CeGeO4 [I41/a] was studied in r²SCAN+U, where its unit cell volume (Z = 4) equals 289.4 Å³.
rhombohedral F6 Rh1 Y1 [R-3] was studied in rev-vdW-DF2 (remark: doubtful: it relaxed to a cell whose proportions differ from the given one's by over 8%), where its unit cell volume (hexagonal axes) equals 335.9 Å³ and its number of formula units Z equals 3.
Within SevenNet-0 (machine-learned potential), Sn2ZrTiO6 [I4mm] is found to have a unit cell volume of 287.8 Å³, a number of atoms in the cell of 20 and a volume per atom of 14.39 Å³.
rhombohedral F6 Mn1 Pd2 [R3] was studied in HSE06 hybrid DFT, where its unit cell volume (hexagonal axes, Z = 3) equals 407.4 Å³ and its volume per atom equals 15.09 Å³.
Ag3BiSe3 [R3c] was studied in r²SCAN+rVV10, where its unit cell volume (hexagonal axes) equals 1013 Å³ and its number of atoms in the cell equals 42.
Within r²SCAN+D3(BJ), rhombohedral Bi2Te3 [R-3m] is found to have a unit cell volume (hexagonal axes) of 524.6 Å³ and a number of atoms in the cell of 15.
Within PET-OMat-S+D3(BJ) (machine-learned potential), triclinic Mg3 Se3 Te1 Zn1 [P1] is found to have a unit cell volume (16 atoms) of 426.1 Å³ and a volume per atom of 26.63 Å³.
Within r2SCAN meta-GGA, hexagonal Ba3 N3 W1 [P63/m] is found to have a unit cell volume of 344.0 Å³ and a number of atoms in the cell of 14.
trigonal Bi1 Pb1 Te4 [P-3m1] was studied in r²SCAN+rVV10, where its unit cell volume equals 412.9 Å³ and its number of atoms in the cell equals 12.
orthorhombic Fe1 O4 P1 [C222] was studied in r2SCAN meta-GGA, where its unit cell volume (144 atoms) equals 3548 Å³.
Ca4TlPb3 [P4/mmm] was studied in r2SCAN meta-GGA, where its unit cell volume equals 237.6 Å³ and its number of formula units Z equals 1.
Within DFT (PBE), rhombohedral Bi2 O3 [R-3c] is found to have a unit cell volume (hexagonal axes, Z = 6) of 506.5 Å³.
orthorhombic Ca1 O3 Ta1 [Imma] was studied in MACE-MPA-0 (machine-learned potential), where its unit cell volume (Z = 4) equals 252.5 Å³.
Within r2SCAN meta-GGA, cubic Bi1 In1 Ta6 [Pm-3] is found to have a unit cell volume of 151.7 Å³, a number of atoms in the cell of 8 and a volume per atom of 18.96 Å³.
cubic Al1 Hg7 [Fm-3m] was studied in r²SCAN+SOC, where its unit cell volume equals 744.5 Å³, its number of formula units Z equals 4 and its volume per atom equals 23.26 Å³.
tetragonal Ga1 N1 [P42/mnm] was studied in r2SCAN meta-GGA, where its unit cell volume (8 atoms) equals 95.67 Å³ and its volume per atom equals 11.96 Å³.